Calculated properties

PBEsol predicts that Ba2CdBi2 (Cmc21) has a volume of the conventional unit cell of 768.6 Å³ and a number of formula units Z of 4.
r2SCAN gives TiCuSb (I4/mmm) a volume of the conventional unit cell (Z = 4) of 206.9 Å³.
rev-vdW-DF2 gives WV2C (Cmcm) a volume of the conventional unit cell (Z = 4) of 180.2 Å³.
BEEF-vdW predicts that GaPtSr (P2_13) has a volume of the conventional unit cell of 316.6 Å³, a number of atoms in the cell of 12 and a volume per atom of 26.38 Å³.
r2SCAN gives NiRb2P2 (Cmcm) a volume of the conventional unit cell (20 atoms) of 555.6 Å³.
r²SCAN+rVV10 gives InBa2AsO (P2_1/m) a volume of the conventional unit cell (Z = 2) of 286.3 Å³.
PET-OMat-S (machine-learned potential) predicts that AgPt2Ir (Pmmm) has a volume of the conventional unit cell (4 atoms) of 62.98 Å³.
r2SCAN gives lead monoxide (P2_13) a volume of the conventional unit cell (8 atoms) of 158.0 Å³.
PET-OMat-S (machine-learned potential) predicts that Pb5Se4Te (I4/mmm) has a volume of the conventional unit cell of 623.8 Å³, a number of atoms in the cell of 20 and a volume per atom of 31.19 Å³.
PBEsol gives Ag2Zn3MgF10 (Cm) a volume of the conventional unit cell (32 atoms) of 410.5 Å³.
PBEsol predicts that ErIrSi3 (I4mm) has a volume of the conventional unit cell of 167.5 Å³ and a number of formula units Z of 2.
r²SCAN+U gives VBaSi3O9 (Cc) a volume of the conventional unit cell (Z = 4) of 740.9 Å³.